| Formula | Symmetry | Method | Result |
|---|---|---|---|
| monoclinic Na$_3$FeSiO$_4$(CO$_3$) | #11 | r2SCAN+U | nearest neighbours (C–O) 1.28 Å; nearest neighbours (Si–O) 1.62 Å; nearest neighbours (Fe–O) 1.92 Å; nearest neighbours (Na–O) 2.26 Å |
| K2LiCrH6 | P-3m1 | r2SCAN | nearest neighbours (Cr–H) 1.74 Å; nearest neighbours (Li–H) 1.97 Å; nearest neighbours (K–H) 2.87 Å |
| rhombohedral Cu$_3$Mg(OH)$_6$Cl$_2$ | #166 | r2SCAN | nearest neighbours (O–H) 0.98 Å; nearest neighbours (Cu–O) 1.98 Å; nearest neighbours (Mg–O) 2.09 Å; nearest neighbours (H–Cl) 2.10 Å |
| orthorhombic RbPbAlTe$_3$ | #63 | r2SCAN+rVV10 | nearest neighbours (Al–Te) 2.58 Å; nearest neighbours (Pb–Te) 3.19 Å; nearest neighbours (Rb–Te) 3.69 Å |
| triclinic TlCu$_2$PdCl$_8$ | #2 | r2SCAN+rVV10 | nearest neighbours (Cu–Cl) 2.20 Å; nearest neighbours (Pd–Cl) 2.32 Å; nearest neighbours (Tl–Cl) 2.61 Å |
| Na3NpF8 | I4/mmm | r2SCAN+U | nearest neighbours (Np–F) 2.18 Å; nearest neighbours (Na–F) 2.39 Å |
| trigonal CrMnInC | #164 | r2SCAN | nearest neighbours (Mn–C) 2.02 Å; nearest neighbours (Cr–C) 2.03 Å; nearest neighbours (Mn–In) 2.89 Å |
| orthorhombic Cu$_{11}$Sb$_3$ | #38 | r2SCAN | nearest neighbours (Cu–Cu) 2.54 Å; nearest neighbours (Cu–Sb) 2.67 Å |
| MgZnTe2 | R3m | r2SCAN+rVV10 | nearest neighbours (Zn–Te) 2.64 Å; nearest neighbours (Mg–Te) 2.74 Å |
| hexagonal La$_3$Co | #193 | r2SCAN | nearest neighbours (La–Co) 2.77 Å |
| rhombohedral Ga$_4$B$_6$O$_{15}$ | #146 | r2SCAN | nearest neighbours (B–O) 1.35 Å; nearest neighbours (Ga–O) 1.91 Å |
| Ba4LaTa3O12 | Im-3m | r2SCAN | nearest neighbours (Ta–O) 1.93 Å; nearest neighbours (La–O) 2.29 Å; nearest neighbours (Ba–O) 2.99 Å |